Formula  Symmetry  Case  Functional  Result
triclinic Al3Sr3N5  P-1  -  r2SCAN, harmonic  ratio of the lowest phonon gap's upper edge to its lower (1 if there is no gap) by r2SCAN 1; zero-point energy by r2SCAN 70.0 meV per atom; vibrational entropy at 298 K by r2SCAN 210 J/(mol K)
CrN2  P63/mmc  -  r2SCAN, harmonic  ratio of the lowest phonon gap's upper edge to its lower (1 if there is no gap) by r2SCAN 1.3; zero-point energy by r2SCAN 113.5 meV per atom; vibrational entropy at 298 K by r2SCAN 24.0 J/(mol K)
monoclinic Cu2YTe3  C2/m  element: Cu  r2SCAN+rVV10, harmonic  ratio of the lowest phonon gap's upper edge to its lower (1 if there is no gap) by r2SCAN 1; zero-point energy by r2SCAN 22.2 meV per atom; vibrational entropy at 298 K by r2SCAN 250.2 J/(mol K); mean frequency of Cu's vibrations by r2SCAN 127 cm⁻¹; mean force constant of Cu by r2SCAN 69 N/m; root-mean-square displacement of Cu along one axis at 0 K by r2SCAN 0.0509 Å
hexagonal Hf5As4  P63/mcm  -  r2SCAN, harmonic  ratio of the lowest phonon gap's upper edge to its lower (1 if there is no gap) by r2SCAN 1; zero-point energy by r2SCAN 25.8 meV per atom; vibrational entropy at 298 K by r2SCAN 342.0 J/(mol K)
MgSc2HfTe6  P-31m  -  r2SCAN+rVV10, harmonic  ratio of the lowest phonon gap's upper edge to its lower (1 if there is no gap) by r2SCAN 1.08; zero-point energy by r2SCAN 24.1 meV per atom; vibrational entropy at 298 K by r2SCAN 401 J/(mol K)
trigonal Sc3Sb2S  P-3m1  -  r2SCAN, harmonic  ratio of the lowest phonon gap's upper edge to its lower (1 if there is no gap) by r2SCAN 1; zero-point energy by r2SCAN 31.8 meV per atom; vibrational entropy at 298 K by r2SCAN 195.0 J/(mol K)
monoclinic BiNaRb2F6  P21/c  element: F  r2SCAN, harmonic  ratio of the lowest phonon gap's upper edge to its lower (1 if there is no gap) by r2SCAN 1.13; zero-point energy by r2SCAN 30.2 meV per atom; vibrational entropy at 298 K by r2SCAN 386 J/(mol K); mean frequency of F's phonons by r2SCAN 194 cm⁻¹; mean force constant of F by r2SCAN 60 N/m
tetragonal GaRu2ReGe4  P-4n2  -  r2SCAN, harmonic  ratio of the lowest phonon gap's upper edge to its lower (1 if there is no gap) by r2SCAN 1; zero-point energy by r2SCAN 34.4 meV per atom; vibrational entropy at 298 K by r2SCAN 247.2 J/(mol K)